Computed values

r²SCAN+rVV10 gives the 121Sb Mössbauer spectrum of InCrSbF6 in P1 a Sb IS vs. InSb of -7.14 mm/s, an antimony nuclear quadrupole coupling e²Qq of 13.83 mm/s, an electric field gradient V_zz at Sb of -31.5 ×10²¹ V/m² and an antimony electric field gradient (EFG) asymmetry parameter of 0.28.

r²SCAN+rVV10 predicts that the 121Sb Mössbauer spectrum of SnNaSbBr₆ in P4₂nm, #102 has a Sb IS vs. InSb of -9.65 mm/s, an antimony nuclear quadrupole coupling e²Qq of -0.63 mm/s, an electric field gradient V_zz at Sb of 1.44 ×10²¹ V/m² and an antimony electric field gradient (EFG) asymmetry parameter of 0.69.

r²SCAN+rVV10 gives the 121Sb Mössbauer spectrum of BiAg₂SbTe₄ in I4̄m2, #119 a Sb IS vs. InSb of -4.81 mm/s, an antimony nuclear quadrupole coupling e²Qq of -2.86 mm/s, an electric field gradient V_zz at Sb of 6.53 ×10²¹ V/m² and an antimony electric field gradient (EFG) asymmetry parameter of 0.00.

r²SCAN+rVV10 predicts that the 121Sb Mössbauer spectrum of BiCdSb in P1̄, #2 has a Sb IS vs. InSb of -1.97 mm/s, an antimony nuclear quadrupole coupling e²Qq of 5.75 mm/s, an electric field gradient V_zz at Sb of -13.1 ×10²¹ V/m² and an antimony electric field gradient (EFG) asymmetry parameter of 0.32.